| compound | space group | system | theory | remark | result |
|---|---|---|---|---|---|
| ordered Sc₂Se₁.₅Te₁.₅ | R3̄m, no. 166 | (0001) in-plane biaxial strain of -0.75% | r2SCAN+D3(BJ) | - | hole effective mass (harmonic mean over directions) 0.324 m_e; E_strained − E_unstrained 1.124 meV atom⁻¹; mean in-plane stress (negative in compression) -0.830 GPa |
| amorphous SnO₂-ZnO-In₂O₃ (25.7 mol% ZnO and 11.7 mol% In₂O₃, balance SnO₂) | - | - | r2SCAN+rVV10 | a learned potential made the glass | harmonic vibrational heat capacity per unit mass at 500 K 0.452 kJ/(kg K); harmonic vibrational heat capacity per unit mass at 600 K 0.466 kJ/(kg K) |